Calculated properties

VIrGe [P-42m] by PBEsol -> unit cell volume (12 atoms) 195.5 Å³
Mg2HfGeO6 [R3] by SevenNet-0 (machine-learned potential) -> cell volume (hexagonal axes) 327.3 Å³, number of formula units Z 3